DFT results

LAK predicts that orthorhombic BeSiN2 has a cell volume (Z = 4) of 134.4 Å³ and a volume per atom of 8.400 Å³.